Simulation summary

- alpha-cristobalite SiO2 [P41212]: AM05 cell volume (Z = 4) 185.3 Å³
- Sr2NbMoO6 [P4/mbm, No. 127]: r2SCAN unit cell volume 258.2 Å³, number of atoms in the cell 20, volume per atom 12.91 Å³
- Cu4TeSe5 [I4/m]: HSE06 unit cell volume 372.6 Å³, number of atoms in the cell 20
- Li3SO4F [P-43m, No. 215]: PBEsol unit cell volume (Z = 1) 90.50 Å³, volume per atom 10.06 Å³
- Na2MgCl4 [Fd-3m]: r2SCAN+rVV10 unit cell volume (Z = 8) 1328 Å³
- ordered Ge0.75Sn0.25 [P3m1, No. 156]: LDA unit cell volume 98.07 Å³, number of atoms in the cell 4
- Li3In [I4/mmm]: PET-MAD-S 1.6 (machine-learned potential) volume of the conventional unit cell 146.1 Å³, number of atoms in the cell 8
- Ni5ZrO4(BO3)2 [Pnma, No. 62]: r2SCAN+U volume of the conventional unit cell (Z = 4) 705.6 Å³, volume per atom 9.800 Å³
- SeS2 [C2]: r2SCAN+D3(BJ) cell volume 153.8 Å³, number of atoms in the cell 6, volume per atom 25.64 Å³
- Ni2AuAl5 [P2, No. 3]: EAM (force field) unit cell volume (Z = 1) 123.7 Å³, volume per atom 15.46 Å³
- Zn6S3Te2Se [P31m]: PBE unit cell volume (12 atoms) 284.5 Å³
- Ga4PAs3 [Pm]: LDA conventional cell volume 171.1 Å³, number of formula units Z 1
- NaBe2Zn2P3 [C2/m, No. 12]: PBEsol cell volume 261.0 Å³, number of formula units Z 2, volume per atom 16.31 Å³
- Rh2Sb [Pnma, No. 62]: PBEsol volume of the unit cell 188.9 Å³, number of formula units Z 4
- TaWCo6 [P-6m2, No. 187]: EAM (force field) volume of the conventional unit cell (Z = 1) 97.32 Å³, volume per atom 12.16 Å³
- cubic BP: PBEsol unit cell volume 92.36 Å³, number of atoms in the cell 8